{"compound": "AlO6PSi", "space_group": "I222, #23", "method": "r²SCAN", "cell volume V [Å³]": 680.4, "number of formula units Z": 4}
{"compound": "CuMnO2", "space_group": "P-1, #2", "method": "CHGNet 0.3.0 (machine-learned potential)", "cell volume V (Z = 1) [Å³]": 48.57}
{"compound": "K4O5Rb2Zn2", "space_group": "P42/mnm, #136", "method": "r2SCAN+rVV10", "cell volume V (26 atoms) [Å³]": 522.1}
{"compound": "AuLi2", "space_group": "I4/mcm, #140", "method": "AM05", "cell volume V (12 atoms) [Å³]": 209.5, "volume per atom [Å³]": 17.46}
{"compound": "CaCd2O6Te", "space_group": "P21/c, #14", "method": "r²SCAN", "cell volume V [Å³]": 254.6, "number of formula units Z": 2}
{"compound": "Mg3Se2Te2Zn", "space_group": "Pmm2, #25", "method": "r²SCAN", "cell volume V [Å³]": 230.1, "number of formula units Z": 1}
{"compound": "A15 GaMo3", "method": "r²SCAN", "cell volume V [Å³]": 120.5, "number of atoms in the cell": 8}
{"compound": "gallium selenide", "space_group": "Fm-3m, #225", "method": "LDA", "cell volume V (Z = 4) [Å³]": 155.5}
{"compound": "C6NbTa3V2", "space_group": "P4mm, #99", "method": "r²SCAN", "cell volume V [Å³]": 126.3, "number of formula units Z": 1, "volume per atom [Å³]": 10.53}
{"compound": "AsKZn", "space_group": "P63/mmc, #194", "method": "r2SCANh", "cell volume V (6 atoms) [Å³]": 157.3}
{"compound": "ordered Li2Se0.25S0.75", "space_group": "Pm-3m, #221", "method": "GGA-PBE", "cell volume V (12 atoms) [Å³]": 192.9}
{"compound": "zirconium tetrachloride", "space_group": "P2/c, #13", "method": "r2SCAN+rVV10", "cell volume V (Z = 2) [Å³]": 271.9}
{"compound": "NbO6Pb2Ru", "space_group": "I4/m, #87", "method": "GGA-PBE", "cell volume V [Å³]": 260.8, "number of atoms in the cell": 20, "volume per atom [Å³]": 13.04}
{"compound": "CeMoO3", "space_group": "R3c, #161", "method": "r2SCAN+U", "cell volume V (hexagonal axes) [Å³]": 403.2, "number of atoms in the cell": 30}
{"compound": "N6Nb5Ta3", "space_group": "Amm2, #38", "method": "PET-OMat-S (machine-learned potential)", "cell volume V [Å³]": 340.5, "number of formula units Z": 2}
{"compound": "cesium aluminate", "space_group": "Fd-3m, #227", "method": "GGA-PBE", "cell volume V [Å³]": 552.8, "number of atoms in the cell": 32}
{"compound": "In3GaAs2Sb2", "space_group": "Cm", "method": "PET-OMat-S+D3(BJ) (machine-learned potential)", "cell volume V [Å³]": 482.7, "number of formula units Z": 2, "volume per atom [Å³]": 30.17}
{"compound": "BeGaNS", "space_group": "Pca21, #29", "method": "r²SCAN", "cell volume V [Å³]": 202.6, "number of atoms in the cell": 16}
{"compound": "KCuZrS3", "space_group": "Cmcm", "method": "HSEsol", "cell volume V [Å³]": 505.0, "number of atoms in the cell": 24, "volume per atom [Å³]": 21.04}
{"compound": "Na2S3ScSeY", "space_group": "Pm, #6", "method": "MACE-MPA-0 (machine-learned potential)", "cell volume V [Å³]": 181.1, "number of formula units Z": 1, "volume per atom [Å³]": 22.64}
{"compound": "BiSb7Te12", "space_group": "R3m, #160", "method": "PET-OMAD-S+D3(BJ) (machine-learned potential)", "cell volume V (hexagonal axes) [Å³]": 1791, "number of atoms in the cell": 60, "volume per atom [Å³]": 29.86}
{"compound": "HfSnS4", "space_group": "Imma", "method": "GGA-PBEsol", "cell volume V (24 atoms) [Å³]": 547.6, "volume per atom [Å³]": 22.82}
{"compound": "InO6Sc3Y2", "space_group": "C2/m, #12", "method": "MACE-MPA-0 (machine-learned potential)", "cell volume V [Å³]": 406.2, "number of atoms in the cell": 24}
{"compound": "As2BeCe2Te", "space_group": "P-6m2, #187", "method": "SevenNet-l3i5 (machine-learned potential)", "remark": "doubtful: it relaxed to a cell whose proportions differ from the given one's by over 8%", "cell volume V [Å³]": 187.2, "number of atoms in the cell": 6}
{"compound": "orthorhombic platinum silicide", "method": "revPBE+D3", "cell volume V (Z = 4) [Å³]": 116.5}
{"compound": "rubidium pentahydrogen diphosphate", "space_group": "C2/c, #15", "method": "r²SCAN", "cell volume V (Z = 4) [Å³]": 747.5}
{"compound": "Cu3Au-type Pt3Sc", "method": "GGA-PBEsol", "cell volume V (4 atoms) [Å³]": 61.67}
{"compound": "BeW3", "space_group": "Pm-3n, #223", "method": "GGA-PBE", "cell volume V [Å³]": 116.3, "number of atoms in the cell": 8}
{"compound": "BiLa6Zn5", "space_group": "Cmmm, #65", "method": "r²SCAN", "cell volume V (24 atoms) [Å³]": 666.2, "volume per atom [Å³]": 27.76}
{"compound": "As3SbSiSnZn2", "space_group": "P1, #1", "method": "HSE", "cell volume V [Å³]": 199.8, "number of atoms in the cell": 8, "volume per atom [Å³]": 24.98}
{"compound": "ZrN", "space_group": "P-62m", "method": "r²SCAN", "cell volume V [Å³]": 79.12, "number of formula units Z": 3, "volume per atom [Å³]": 13.19}
{"compound": "CuMn2O3", "space_group": "Cm, #8", "method": "HSE", "cell volume V [Å³]": 146.8, "number of formula units Z": 2}